DFT results

We ran r2SCAN+rVV10 on BaPdAs (P-6m2) and found that its NN Pd–As separation is 2.51 Å and its NN Ba–Pd separation is 3.45 Å.
When p-type conduction in IrPTe (No. 61) is calculated with r2SCAN + SOC (remark: The undoped crystal's own electrons and holes change the coefficient by 10 μV/K or more up to 10¹⁸ per cm³ at 900 K, and the second set's often at heavier doping and lower temperature too. Those values hang on the gap, and on giving electrons and holes the same relaxation time. r2SCAN usually makes a gap too narrow. HSE06 gives these bands a gap of 1.54 eV), the highest power factor normalised by the relaxation time at 300 K is 14 ×10¹⁰ W/(m K² s), the highest power factor normalised by the relaxation time at 600 K is 32 ×10¹⁰ W/(m K² s) and the highest power factor normalised by the relaxation time at 900 K is 42 ×10¹⁰ W/(m K² s).
When ZrTl₂F₆ (No. 164) (at 5 GPa) is calculated with DFT-PBEsol, the lowest Γ-point phonon frequency excluding acoustic modes (imaginary reported as negative) is 52.12 1/cm, the average ε_∞ is 3.358, the polarization-averaged long-wavelength refractive index is 1.833 and the birefringence Δn (n_e − n_o) is -0.049.
When ZrSc₄Sb₅ (No. 71) is calculated with r2SCAN+rVV10, the calculated electronic band gap E_g with SOC included is 0.00 eV.
We ran r2SCAN+rVV10 on C20H12F6O4 (P-1) and found that its E above hull is 333 meV per atom, its E_coh per atom is 5.18 eV per atom and its density is 1.74 g/cc.
We ran DFT-r2SCAN on CaRh2Zn2 (P4/mbm) and found that its L* is 75, its CIE 1976 a* coordinate is 3, its b* (CIELAB color) is 3 and its metric chroma C*_ab is 4.
We ran mBEEF on Cd₂Mg₂Se₂TeS (No. 1) and found that its calculated E_g^dir is 2.308 eV.
We ran DFT-HSE06 on Mn3NiS6 (R-3) (remark: doubtful) and found that its calculated electronic band gap is 0.00 eV.
We ran r2SCAN+rVV10 on Tl₃Se₂F (No. 15) and found that its formation energy from the elements is -0.84 eV per atom.
When Dy incorporated on the Rb sublattice in Rb₂SbB₃O₈ (No. 14) (site 4e at 0.21 0.1 0.42) is calculated with DFT-HSE06 (remark: further charges may be stable; 4f levels left out), the transition level (+2/0) above E_v is 2.94 eV and the transition level (+2/0) below E_c is 2.73 eV.
When Ba₂ZnN₂ (110) [I4/mmm]/MgF₂ (110) [P4₂/mnm] is calculated with r2SCAN+rVV10, the ideal work of separation (W_sep) is 0.435 J m⁻², the minimum distance across the interface d_min is 2.94 Å and the interface dipole is 0.0356 eV.
When a neutral Ta vacancy in TaHfC₂ (No. 166) (28-atom cell) is calculated with DFT-r2SCAN, the density of states within about 0.4 eV of the Fermi energy is 0.201 states/eV per atom.
We ran DFT-r2SCAN on InZnMg₂ (No. 47) and found that its average Bader volume of Mg is 7.4 Å3, its average Bader volume of Zn is 30.2 Å3 and its average Bader volume of In is 35.5 Å3.
When BaPtNpO6 (P312) is calculated with DFT-r2SCAN, the E above hull is 72 meV per atom, the E_coh per atom is 5.56 eV per atom, the density is 7.51 g/cc and the heat of formation with spin-orbit effects included is -2.369 eV per atom.
We ran DFT-r2SCAN on a crystalline OsW/a-Al₂O₃ gate stack, with 4.5 interfacial O atoms per nm² (remark: a learned potential made the glass) and found that its workfunction of the detached gate metal is 5.193 eV and its work per unit area to separate the interface without relaxation is 1.748 J m⁻².
We ran r2SCAN+rVV10 on Sb(HF2)F4 (C2/m) and found that its F 2p orbital occupancy per atom is 5.6 and its occupied F 2p band centre relative to the VBM is -2.01 eV.